r²SCAN-L gives NbSi [Pnma] a density of states within about 0.2 eV of the Fermi level of 0.560 states/eV per atom. r²SCAN+D3(BJ) gives 1T-TiTe2 [P-3m1] (+0.5% uniaxial strain along [11-20]) a density of states within about 0.2 eV of the Fermi level of 0.422 states/eV per atom, a mean Fermi velocity of 4.009 10⁵ m/s, an energy relative to the unstrained cell of 0.136 meV/atom and a uniaxial stress, positive in tension of 0.346 GPa. PBEsol+SOC gives CuCo6 [C2/m] a density of states within about 0.2 eV of the Fermi level of 1.044 states/eV per atom, a largest spin moment on one atom of 1.606 μB and a largest orbital moment on one atom, in size of 0.081 μB. HISS gives a (110)-oriented surface of PtRhFeMg [F-43m] (8.6 Å slab) (remark: doubtful: the cells may be in different spin or electronic states, so their differences needn't come from the stated change) a density of states within about 0.2 eV of the Fermi level of 0.190 states/eV per atom, a spin polarisation near the Fermi level of 3.26 % and a largest spin moment on one atom of 3.745 μB. LDA predicts that Ti6Ga2C [P4/mmm] has a density of states within about 0.2 eV of the Fermi level of 1.052 states/eV per atom. PBEsol+SOC predicts that TiNbZn2 [P4/mmm] (+2% uniaxial strain along [100], other dimensions held) has a density of states within about 0.2 eV of the Fermi level of 0.700 states/eV per atom and a mean Fermi velocity of 3.688 10⁵ m/s. PBEsol gives Sc5AsO4 [Immm] a density of states within about 0.2 eV of the Fermi level of 0.465 states/eV per atom, a shear modulus (Hill average) of 76.99 GPa, a Young's modulus (Hill average) of 196.5 GPa, a Poisson's ratio (Hill average) of 0.276, a longitudinal speed of sound in a polycrystal of 7.226 km/s and a transverse speed of sound in a polycrystal of 4.019 km/s. HSE06+D3(BJ) predicts that SnZrHfTe6 [P312] has a density of states within about 0.2 eV of the Fermi level of 0.371 states/eV per atom, a shear modulus (Hill average) of 20.35 GPa, a Young's modulus (Hill average) of 52.05 GPa, an elastic constant C11 of 73.61 GPa, an elastic constant C12 of 26.24 GPa and an elastic constant C13 of 26.00 GPa.